First-principles data

When Zr2Cu2SiGeAs2 (P-4m2) is calculated with DFT-r2SCAN, the energy of mixing from ZrCuGeAs and ZrCuSiAs in the P4/nmm structure is 2.494 meV/atom.

We ran DFT-r2SCAN on Y6C3OS2 (C2/m) and found that its interband ε2 (0.5 eV) is 6.7, its interband ε2 (0.75 eV) is 8.1, its interband ε2 (1 eV) is 7.6, its interband ε2 (1.25 eV) is 7.1, its interband ε2 (1.5 eV) is 6.8 and its interband ε2 (2 eV) is 7.1.